First-principles data

| crystal | space group | functional | remark | result |
|---|---|---|---|---|
| Au2Mg2Cs2SeS3 | Cm | r2SCAN | - | average electron effective mass 0.45 m0 |
| PuCdRbTe3 | Cmcm | r2SCAN+rVV10 | - | 300 K effective density of valence-band states N_V 6.9e+18 per cm³; E(VB) − E(VB−1) in the spin channel of the valence-band maximum 0.20 eV; absolute VBM↑–VBM↓ separation 0.65 eV |
| Pt6Pd5Sc | Immm | r2SCAN | - | free-carrier plasma frequency 4.08 eV; rms electron group velocity at E_F 2.85 ×10⁵ m/s; product of electrical resistivity ρ and carrier mean free path λ 10.0 ×10⁻¹⁶ Ω m²; plasma frequency along the direction where it is lowest 3.81 eV; maximum plasma frequency 4.38 eV; ρλ along the most favorable axis 8.80 ×10⁻¹⁶ Ω m² |
| LaS2 | Pnma | r2SCAN with spin–orbit coupling | The undoped crystal's own electrons and holes change the coefficient by 10 μV/K or more up to 10¹⁸ per cm³ at 900 K, and the second set's often at heavier doping and lower temperature too. Those values hang on the gap, and on giving electrons and holes the same relaxation time. r2SCAN usually makes a gap too narrow. HSE06 gives these bands a gap of 1.30 eV | intrinsic b-axis thermopower at 600 K -790 μV K⁻¹; intrinsic b-axis thermopower at 900 K -561 μV K⁻¹; undoped c-axis Seebeck coefficient at 600 K -201 μV K⁻¹; undoped c-axis Seebeck coefficient at 900 K -130 μV K⁻¹ |